{"compound": "Sr3Mg4Ga4", "space_group": "Immm", "method": "r2SCAN meta-GGA", "second-order elastic constant C11 [GPa]": 66.2, "second-order elastic constant C12 [GPa]": 31.5, "second-order elastic constant C13 [GPa]": 24.5, "second-order elastic constant C22 [GPa]": 60.5, "second-order elastic constant C23 [GPa]": 17.4, "second-order elastic constant C33 [GPa]": 80.5}
{"compound": "monoclinic MoNiIr", "space_group": "P21/m, No. 11", "method": "r2SCAN meta-GGA", "second-order elastic constant C46 [GPa]": -10.8}
{"compound": "trigonal Li14P2O3N6", "space_group": "P-3, No. 147", "method": "r2SCAN meta-GGA", "second-order elastic constant C15 [GPa]": -8.5}
{"compound": "monoclinic Sc3Se2S2", "space_group": "C2/m, No. 12", "method": "r2SCAN meta-GGA", "second-order elastic constant C46 [GPa]": -6.0}
{"compound": "Sr3Al2As4", "space_group": "C2/c", "method": "r²SCAN+rVV10", "second-order elastic constant C44 [GPa]": 27.8, "second-order elastic constant C55 [GPa]": 27.0, "second-order elastic constant C66 [GPa]": 33.7, "second-order elastic constant C15 [GPa]": -4.7, "second-order elastic constant C25 [GPa]": -1.2, "second-order elastic constant C35 [GPa]": 11.7}
{"compound": "W2As3", "space_group": "C2/m", "method": "r2SCAN meta-GGA", "second-order elastic constant C11 [GPa]": 218, "second-order elastic constant C12 [GPa]": 112, "second-order elastic constant C13 [GPa]": 70.8, "second-order elastic constant C22 [GPa]": 215, "second-order elastic constant C23 [GPa]": 90.5, "second-order elastic constant C33 [GPa]": 333}
{"compound": "monoclinic C7H13NO2S2", "space_group": "P21, No. 4", "method": "r²SCAN+rVV10", "second-order elastic constant C46 [GPa]": -3.3}
{"compound": "Bi2Ru2O7", "space_group": "Fd-3m", "method": "r2SCAN meta-GGA", "second-order elastic constant C11 [GPa]": 298, "second-order elastic constant C12 [GPa]": 134, "second-order elastic constant C44 [GPa]": 89.9}
{"compound": "C10H8BiCl3N2", "space_group": "P-1", "method": "r²SCAN+rVV10", "second-order elastic constant C44 [GPa]": 4.0, "second-order elastic constant C55 [GPa]": 2.4, "second-order elastic constant C66 [GPa]": 41.8, "second-order elastic constant C14 [GPa]": 0.9, "second-order elastic constant C15 [GPa]": -0.2, "second-order elastic constant C16 [GPa]": 31.9}
{"compound": "Li4SeO5", "space_group": "C2/c", "method": "r2SCAN meta-GGA", "second-order elastic constant C46 [GPa]": -17.6}
{"compound": "MnSnSe4", "space_group": "P2/m", "method": "r²SCAN+rVV10", "second-order elastic constant C44 [GPa]": 9.0, "second-order elastic constant C55 [GPa]": 6.5, "second-order elastic constant C66 [GPa]": 38.7, "second-order elastic constant C15 [GPa]": 0.7, "second-order elastic constant C25 [GPa]": -2.0, "second-order elastic constant C35 [GPa]": 0.5}
{"compound": "monoclinic AuAsSe", "space_group": "P21/c, No. 14", "method": "r²SCAN+rVV10", "second-order elastic constant C46 [GPa]": -4.0}
{"compound": "tetragonal CaSnSb", "space_group": "P4/nmm, No. 129", "method": "r²SCAN+rVV10", "second-order elastic constant C11 [GPa]": 68.0, "second-order elastic constant C12 [GPa]": 47.1, "second-order elastic constant C13 [GPa]": 7.7, "second-order elastic constant C33 [GPa]": 84.9, "second-order elastic constant C44 [GPa]": 13.2, "second-order elastic constant C66 [GPa]": 45.6}
{"compound": "Y2MgS4", "space_group": "Cmc21", "method": "r2SCAN meta-GGA", "second-order elastic constant C44 [GPa]": 42.3, "second-order elastic constant C55 [GPa]": 23.6, "second-order elastic constant C66 [GPa]": 41.2}
{"compound": "MgScVS4", "space_group": "Imma", "method": "r2SCAN meta-GGA", "second-order elastic constant C11 [GPa]": 120, "second-order elastic constant C12 [GPa]": 48.1, "second-order elastic constant C13 [GPa]": 66.4, "second-order elastic constant C22 [GPa]": 131, "second-order elastic constant C23 [GPa]": 67.0, "second-order elastic constant C33 [GPa]": 97.8}
{"compound": "monoclinic La3VO5(OH)3", "space_group": "P21/m, No. 11", "method": "r²SCAN+U", "second-order elastic constant C46 [GPa]": 3.0}
{"compound": "tetragonal Y3Co2Pt", "space_group": "P4/mmm, No. 123", "method": "r2SCAN meta-GGA", "second-order elastic constant C11 [GPa]": 165, "second-order elastic constant C12 [GPa]": 54.6, "second-order elastic constant C13 [GPa]": 51.3, "second-order elastic constant C33 [GPa]": 163, "second-order elastic constant C44 [GPa]": 45.0, "second-order elastic constant C66 [GPa]": 50.5}
{"compound": "cubic AgSc5Te8", "space_group": "F-43m, No. 216", "method": "r²SCAN+rVV10", "second-order elastic constant C11 [GPa]": 63.0, "second-order elastic constant C12 [GPa]": 45.9, "second-order elastic constant C44 [GPa]": 17.6}
{"compound": "orthorhombic Zr4CO", "space_group": "Pnc2, No. 30", "method": "r2SCAN meta-GGA", "second-order elastic constant C44 [GPa]": 65.1, "second-order elastic constant C55 [GPa]": 66.4, "second-order elastic constant C66 [GPa]": 74.1}
{"compound": "orthorhombic Ba3Al2N4", "space_group": "Pnna, No. 52", "method": "r2SCAN meta-GGA", "second-order elastic constant C11 [GPa]": 142, "second-order elastic constant C12 [GPa]": 46.8, "second-order elastic constant C13 [GPa]": 72.1, "second-order elastic constant C22 [GPa]": 196, "second-order elastic constant C23 [GPa]": 24.2, "second-order elastic constant C33 [GPa]": 132}
{"compound": "hexagonal LaCu3Au2", "space_group": "P6/mmm, No. 191", "method": "r2SCAN meta-GGA", "second-order elastic constant C11 [GPa]": 162, "second-order elastic constant C12 [GPa]": 90.9, "second-order elastic constant C13 [GPa]": 89.2, "second-order elastic constant C33 [GPa]": 184, "second-order elastic constant C44 [GPa]": 30.4}
{"compound": "ZrNi9Sb2", "space_group": "P4/mmm", "method": "r2SCAN meta-GGA", "second-order elastic constant C11 [GPa]": 282, "second-order elastic constant C12 [GPa]": 130, "second-order elastic constant C13 [GPa]": 149, "second-order elastic constant C33 [GPa]": 260, "second-order elastic constant C44 [GPa]": 94.1, "second-order elastic constant C66 [GPa]": 83.7}
{"compound": "C8H6Br2CuN2", "space_group": "C2/m", "method": "r²SCAN+rVV10", "second-order elastic constant C46 [GPa]": 3.8}
{"compound": "triclinic Fe4Ni7Rh", "space_group": "P-1, No. 2", "method": "r2SCAN meta-GGA", "second-order elastic constant C44 [GPa]": 112, "second-order elastic constant C55 [GPa]": 52.0, "second-order elastic constant C66 [GPa]": 120, "second-order elastic constant C14 [GPa]": 17.4, "second-order elastic constant C15 [GPa]": 3.6, "second-order elastic constant C16 [GPa]": -0.5}
{"compound": "LaMgCu2Al", "space_group": "I-4m2", "method": "r2SCAN meta-GGA", "remark": "elastically unstable", "second-order elastic constant C11 [GPa]": 74.5, "second-order elastic constant C12 [GPa]": 78.3, "second-order elastic constant C13 [GPa]": 66.3, "second-order elastic constant C33 [GPa]": 83.4, "second-order elastic constant C44 [GPa]": 34.0, "second-order elastic constant C66 [GPa]": 10.4}
{"compound": "kukharenkoite-(La) (Ba2La(CO3)3F)", "method": "r2SCAN meta-GGA", "second-order elastic constant C44 [GPa]": 38.5, "second-order elastic constant C55 [GPa]": 25.5, "second-order elastic constant C66 [GPa]": 27.1, "second-order elastic constant C15 [GPa]": -7.2, "second-order elastic constant C25 [GPa]": -5.1, "second-order elastic constant C35 [GPa]": -2.9}
{"compound": "monoclinic BaAgBiSe3", "space_group": "P21/m, No. 11", "method": "r²SCAN+rVV10", "second-order elastic constant C11 [GPa]": 48.9, "second-order elastic constant C12 [GPa]": 33.4, "second-order elastic constant C13 [GPa]": 28.6, "second-order elastic constant C22 [GPa]": 88.9, "second-order elastic constant C23 [GPa]": 27.6, "second-order elastic constant C33 [GPa]": 81.1}
{"compound": "triclinic Ca(VO)2(PO4)2·4H2O", "space_group": "P1, No. 1", "method": "r²SCAN+U", "second-order elastic constant C44 [GPa]": 22.8, "second-order elastic constant C55 [GPa]": 27.0, "second-order elastic constant C66 [GPa]": 39.1, "second-order elastic constant C14 [GPa]": -0.8, "second-order elastic constant C15 [GPa]": -1.0, "second-order elastic constant C16 [GPa]": -0.6}
{"compound": "monoclinic Zr6Sb2N", "space_group": "C2/m, No. 12", "method": "r2SCAN meta-GGA", "second-order elastic constant C44 [GPa]": 58.0, "second-order elastic constant C55 [GPa]": 65.4, "second-order elastic constant C66 [GPa]": 80.4, "second-order elastic constant C15 [GPa]": 6.6, "second-order elastic constant C25 [GPa]": 1.4, "second-order elastic constant C35 [GPa]": -2.8}
{"compound": "C12H12CoN4O4", "space_group": "C2/c", "method": "r²SCAN+rVV10", "remark": "elastically unstable", "second-order elastic constant C11 [GPa]": 31.4, "second-order elastic constant C12 [GPa]": 12.8, "second-order elastic constant C13 [GPa]": 11.9, "second-order elastic constant C22 [GPa]": 23.3, "second-order elastic constant C23 [GPa]": 13.6, "second-order elastic constant C33 [GPa]": 18.9}
{"compound": "monoclinic Zr2W4Al3C3", "space_group": "C2/c, No. 15", "method": "r2SCAN meta-GGA", "second-order elastic constant C46 [GPa]": 2.7}
{"compound": "Sc4Sb2AsTe", "space_group": "P2/m", "method": "r2SCAN meta-GGA", "second-order elastic constant C46 [GPa]": 16.7}